crystal, symmetry, method, result
Sn₃GeS₆, P2₁/m, r2SCAN+rVV10, electron DOS mass mde 2.1 m0; CB effective density of states at 300 K 7.9e+19 per cm³; gap to the next-higher conduction band 0.00 eV; hole effective mass mp* 2.3 m0; hole DOS mass mdh 3.7 m0; Nv at 300 K 1.8e+20 per cm³
monoclinic double perovskite NiSr₂TeO₆, -, r2SCAN+U, electron DOS mass mde 0.41 m0; CB effective density of states at 300 K 6.5e+18 per cm³; gap to the next-higher conduction band in the same spin channel 0.61 eV; hole effective mass mp* 1.8 m0; hole DOS mass mdh 3.2 m0; Nv at 300 K 1.4e+20 per cm³